First-principles data

Calculations on Ba5Mg (C2/m, monoclinic) with r2SCAN yield a volume of the conventional unit cell (12 atoms) of 695.0 Å³.
With MACE-MPA-0 (machine-learned potential), we obtain for Li2Y (Fd-3m, cubic) a volume of the conventional unit cell of 562.8 Å³ and a number of formula units Z of 8.